Compound; Symmetry; System; measured; Method; Remark; Result
a-Mg-Al-Si-Na-O (cation ratio Mg:Al:Si:Na = 38:31:20:11); -; -; -; r2SCAN+rVV10; a learned potential made the glass; "vibrational entropy at 300 K 1.86 k_B per atom; zero-point vibrational energy 85.5 meV/atom"
KNa11Al4F24; No. 146; -; -; a learned potential, harmonic, on a structure that the potential relaxed and DFT didn't; -; "upper-to-lower edge frequency ratio of the lowest phonon band gap (machine-learning potential, 1 if no gap) 1.03; MLIP zero-point energy E_ZPE 53.5 meV/atom; vibrational entropy at 298 K from a machine-learning potential 960 J/(mol K)"
TaRuAs; No. 62; -; -; r²SCAN; -; "ΔE_hull 84 meV/atom; cohesion energy 6.15 eV/atom; D(E_F) 0.22 per eV per atom; bare electronic specific heat coefficient γ 1.53 mJ/(mol K²); ρ_calc 13.03 g/cm3; formation enthalpy with spin-orbit coupling -0.435 eV/atom"
SrMgAu2Al2; P-3m1; -; -; r²SCAN; -; "ΔE_hull 0.0 meV/atom; cohesion energy 3.56 eV/atom; D(E_F) 0.29 per eV per atom; bare electronic specific heat coefficient γ 4.14 mJ/(mol K²); ρ_calc 7.14 g/cm3; formation enthalpy with spin-orbit coupling -0.658 eV/atom"
a-Al-Nb-O (cation ratio Al:Nb = 71:29); -; -; -; r2SCAN+rVV10; a learned potential made the glass; "vibrational entropy at 300 K 1.78 k_B per atom; zero-point vibrational energy 84.8 meV/atom"
Fe2CoRu5Ga8; No. 139; -; -; PBEsol+DMFT; -; Sommerfeld coefficient γ 90.61 mJ/(mol K²)
NiIn4; No. 221; -; -; PBEsol+DMFT; -; Sommerfeld coefficient γ 7.680 mJ/(mol K²)
rock salt cesium bromide (CsBr); -; -; "CsBr (CsCl structure, Pm-3m): Grüneisen parameter = 1.93 (298 K, thermal expansion data); CsBr (Pm-3m): linear thermal expansion coefficient = 47.1 10⁻⁶/K (283 K), heat capacity = 52.9 J/(mol K) (298 K), standard entropy = 113.1 J/(mol K) (298 K)"; r²SCAN; -; "average linear CTE at 300 K 34.60 ×10⁻⁶ K⁻¹; average Grüneisen parameter at 300 K 1.509; molar heat capacity at constant pressure and 300 K 51.86 J/(mol K); S(298.15 K) 116.70 J/(mol K)"
Co4NiAl3; No. 99; -; -; PBEsol+DMFT; -; Sommerfeld coefficient γ 158.32 mJ/(mol K²)
Hf3Co4As4; Pm; -; -; r²SCAN; -; "ΔE_hull 78 meV/atom; cohesion energy 5.13 eV/atom; D(E_F) 0.35 per eV per atom; bare electronic specific heat coefficient γ 9.0 mJ/(mol K²); ρ_calc 10.35 g/cm3; formation enthalpy with spin-orbit coupling -0.629 eV/atom"
YCu8Al4; No. 139; -; -; r²SCAN; -; "ΔE_hull 72 meV/atom; cohesion energy 4.07 eV/atom; D(E_F) 0.36 per eV per atom; bare electronic specific heat coefficient γ 11.0 mJ/(mol K²); ρ_calc 6.47 g/cm3"
Mo3Au5; No. 65; pressurized to 6 GPa; -; PBEsol+DMFT; -; Sommerfeld coefficient γ 28.008 mJ/(mol K²)
Nb14IrPd; No. 65; -; -; r²SCAN; -; "ΔE_hull 36 meV/atom; cohesion energy 6.47 eV/atom; D(E_F) 0.91 per eV per atom; bare electronic specific heat coefficient γ 34.4 mJ/(mol K²); ρ_calc 9.49 g/cm3; formation enthalpy with spin-orbit coupling -0.145 eV/atom"
Y2Sb; I4/mmm; -; -; r2SCAN+rVV10; -; "ΔE_hull 30 meV/atom; cohesion energy 4.79 eV/atom; D(E_F) 0.83 per eV per atom; bare electronic specific heat coefficient γ 5.85 mJ/(mol K²); ρ_calc 5.95 g/cm3; formation enthalpy with spin-orbit coupling -0.963 eV/atom"
La6RhIn3; No. 58; -; -; r²SCAN; -; "ΔE_hull 72 meV/atom; cohesion energy 4.16 eV/atom; D(E_F) 0.78 per eV per atom; bare electronic specific heat coefficient γ 18.4 mJ/(mol K²); ρ_calc 6.76 g/cm3"
HfNb8B12; No. 71; -; -; r²SCAN; -; "ΔE_hull 5 meV/atom; cohesion energy 7.16 eV/atom; D(E_F) 0.24 per eV per atom; bare electronic specific heat coefficient γ 12.0 mJ/(mol K²); ρ_calc 7.88 g/cm3; formation enthalpy with spin-orbit coupling -0.868 eV/atom"